First-principles data

C4H14CdCl2N2O5S in No. 4 by r2SCAN+rVV10 → number of electrons in occupied 2p states per N atom 3.7, VBM-referenced center of mass of the occupied N 2p partial DOS -6.76 eV, number of electrons in occupied 1s states per H atom 0.6, VBM-referenced center of mass of the occupied H 1s partial DOS -5.51 eV, number of electrons in occupied 4d states per Cd atom 10, VBM-referenced center of mass of the occupied Cd 4d partial DOS -6.06 eV
TiSnTe2 in No. 166 by r2SCAN+rVV10 → number of electrons in occupied 5s states per Te atom 1.8, mean energy of the filled tellurium 5s states measured from the Fermi level -11.70 eV, number of electrons in occupied 5p states per Te atom 4.4, mean energy of the filled tellurium 5p states measured from the Fermi level -3.30 eV
Y3MgCu8 in No. 160 by r²SCAN → number of electrons in occupied 4d states per Y atom 2.5, mean energy of the filled yttrium 4d states measured from the Fermi level -2.32 eV, number of electrons in occupied 3d states per Cu atom 9.7, mean energy of the filled copper 3d states measured from the Fermi level -3.19 eV
SrMnIrAs2 in No. 119 by r²SCAN → number of electrons in occupied 4p states per As atom 4.0, mean energy of the filled arsenic 4p states measured from the Fermi level -3.99 eV
KBa2TcO6 in No. 14 by r²SCAN → number of electrons in occupied 3p states per K atom 5.9, VBM-referenced center of mass of the occupied K 3p partial DOS -11.51 eV, number of electrons in occupied 5p states per Ba atom 5.9, VBM-referenced center of mass of the occupied Ba 5p partial DOS -10.61 eV, number of electrons in occupied 4d states per Tc atom 4.2, VBM-referenced center of mass of the occupied Tc 4d partial DOS -4.49 eV
Ga2Sn3 in No. 167 by r²SCAN → number of electrons in occupied 5p states per Sn atom 2.2, mean energy of the filled tin 5p states measured from the Fermi level -3.32 eV
DyWO4Br in No. 2 by r²SCAN → number of electrons in occupied 4p states per Br atom 5.5, VBM-referenced center of mass of the occupied Br 4p partial DOS -1.29 eV
C14H11BrN2O4 in P-1 by r2SCAN+rVV10 → number of electrons in occupied 2p states per N atom 2.8, VBM-referenced center of mass of the occupied N 2p partial DOS -7.05 eV, number of electrons in occupied 4p states per Br atom 5.0, VBM-referenced center of mass of the occupied Br 4p partial DOS -2.47 eV
CrMn2AsN in No. 121 by r²SCAN → number of electrons in occupied 4p states per As atom 4.2, mean energy of the filled arsenic 4p states measured from the Fermi level -4.09 eV, number of electrons in occupied 2p states per N atom 4.4, mean energy of the filled nitrogen 2p states measured from the Fermi level -5.64 eV
TiCoCuZn in No. 216 by r²SCAN → number of electrons in occupied 3d states per Ti atom 3.2, mean energy of the filled titanium 3d states measured from the Fermi level -2.03 eV, number of electrons in occupied 3d states per Co atom 7.8, mean energy of the filled cobalt 3d states measured from the Fermi level -2.42 eV, number of electrons in occupied 3d states per Cu atom 9.7, mean energy of the filled copper 3d states measured from the Fermi level -3.69 eV
KCuPuSe3 in No. 63 by r2SCAN+rVV10 → number of electrons in occupied 3p states per K atom 6.0, VBM-referenced center of mass of the occupied K 3p partial DOS -13.73 eV, number of electrons in occupied 3d states per Cu atom 9.7, VBM-referenced center of mass of the occupied Cu 3d partial DOS -2.10 eV, number of electrons in occupied 6d states per Pu atom 2.5, number of electrons in occupied 5f states per Pu atom 5.1
Tl6SBr4 in No. 128 by r2SCAN+rVV10 → number of electrons in occupied 6s states per Tl atom 1.8, VBM-referenced center of mass of the occupied Tl 6s partial DOS -4.37 eV, number of electrons in occupied 6p states per Tl atom 0.9, number of electrons in occupied 3p states per S atom 4.6, VBM-referenced center of mass of the occupied S 3p partial DOS -1.81 eV, number of electrons in occupied 4p states per Br atom 5.3